DFT results

1. monoclinic Au$_2$MgF$_8$ (P2$_1$/c, No. 14), (010) surface, outermost layer F, subsurface AuF$_2$ (out of AuF$_3$), F (out of AuF$_3$) and Mg, from the bulk band edges: HSE06 hybrid DFT CBM depth below vacuum 5.73 eV
2. orthorhombic MnSO$_4$ (Cmcm, No. 63), (110) surface, outermost layer half a layer of Mn, subsurface O, from the bulk band edges: r2SCAN+U CBM depth below vacuum 1.67 eV
3. monoclinic Ge$_2$Si$_5$ (C2/m, No. 12), (001) surface, H-terminated 17.6 Å slab: HISS CBM depth below vacuum 3.40 eV
4. orthorhombic Hg$_2$CdSTe$_2$ (Imm2, No. 44), (100) surface, 11.2-Å-thick slab: r2SCAN meta-GGA CBM depth below vacuum 4.56 eV
5. monoclinic As$_2$Se$_3$ (C2/m, No. 12), (201) surface, outermost layer Se, subsurface Se and As, from the bulk band edges: HSE06 hybrid DFT CBM depth below vacuum 4.43 eV
6. monoclinic Cu$_2$PO$_4$F (C2/c, No. 15), (20$\bar{1}$) surface, outermost layer O, subsurface F, from the bulk band edges: HSE06 hybrid DFT CBM depth below vacuum 5.76 eV
7. orthorhombic RbBF$_4$ (Pnma, No. 62), (100) surface, outermost layer F (out of 3 F), subsurface B, 2 F (out of 3 F) and F, from the bulk band edges: HSE06 hybrid DFT CBM depth below vacuum 0.95 eV
8. Mo$_2$S$_3$Te, two-dimensional structure: r2SCAN meta-GGA (remark: doubtful) CBM depth below vacuum 4.71 eV
9. W2MoSe6 (P3m1), (0001) surface, ending in Se over Mo, Se and Se, from the bulk band edges: r2SCAN+rVV10 CBM depth below vacuum 4.04 eV
10. SrZn2As2 (P-3m1), (10-11) surface, ending in Zn over As, from the bulk band edges: HSE06 hybrid DFT CBM depth below vacuum 2.74 eV
11. monoclinic Sb$_4$S$_2$SeTe$_3$ (Cm, No. 8), two-dimensional structure, 1 layer thick: HSE06+D3(BJ) (remark: doubtful) CBM depth below vacuum 5.01 eV
12. cubic CdO (Pm$\bar{3}$n, No. 223), (111) surface, 7.2-Å-thick slab: DFT-LDA CBM depth below vacuum 5.18 eV